Simulation summary

HSE gives MgZn<sub>8</sub>GeF<sub>20</sub> (space group Cm) a unit cell volume (Z = 2) of 723.6 Å³. LDA gives GeSi<sub>2</sub>N<sub>4</sub> (space group Pm) a conventional cell volume (Z = 2) of 152.6 Å³. r²SCAN predicts that LiBa<sub>2</sub>ReN<sub>4</sub> (space group P2<sub>1</sub>/m) has a volume of the conventional unit cell (16 atoms) of 276.3 Å³. r²SCAN+rVV10 gives ZrMoO<sub>5</sub> (space group P-1) a conventional cell volume of 850.5 Å³, a number of atoms in the cell of 70 and a volume per atom of 12.15 Å³. r²SCAN gives Hf<sub>4</sub>NbN<sub>5</sub> (space group I4/m) a volume of the conventional unit cell of 229.0 Å³ and a number of formula units Z of 2. rVV10 gives C<sub>8</sub>H<sub>7</sub>NSe<sub>2</sub> (space group P2<sub>1</sub>) a unit cell volume of 424.0 Å³ and a number of atoms in the cell of 36. AM05 gives Hf<sub>3</sub>ZrCN<sub>3</sub> (space group Pm-3m) a cell volume (8 atoms) of 93.82 Å³. r²SCAN predicts that Sc<sub>2</sub>Re (space group Pm) has a volume of the conventional unit cell of 1439 Å³ and a number of atoms in the cell of 69. r²SCAN gives Pd<sub>5</sub>SnP (space group P4/mmm) a unit cell volume (7 atoms) of 109.2 Å³. PET-OMAD-S (machine-learned potential) predicts that Mg<sub>6</sub>SiGe<sub>3</sub> (space group Amm2) has a volume of the unit cell (20 atoms) of 391.5 Å³. LDA predicts that LaThNiN (space group Cmcm) has a cell volume V (Z = 4) of 294.1 Å³ and a volume per atom of 18.38 Å³. HISS predicts that NiSnO<sub>3</sub> (space group R-3) has a unit cell volume (hexagonal axes, 30 atoms) of 327.7 Å³. r²SCAN+D3(BJ) gives C<sub>6</sub>H<sub>5</sub>IN<sub>2</sub> (space group P-1) a unit cell volume (28 atoms) of 370.5 Å³. AM05 gives NiRu (space group P4/mmm) a unit-cell volume (2 atoms) of 23.71 Å³. GGA-PBEsol gives Ta<sub>2</sub>B (space group P-3m1) a cell volume of 42.89 Å³, a number of formula units Z of 1 and a volume per atom of 14.30 Å³. r²SCAN predicts that K<sub>2</sub>Li<sub>12</sub>Te<sub>7</sub> (space group P-3) has a cell volume (Z = 1) of 503.4 Å³.